Calculated properties

crystal & space group & functional & K$_0$ [GPa] \\
\hline
BAlSb2 & P-4m2 & revPBE+D3(BJ) & 74 \\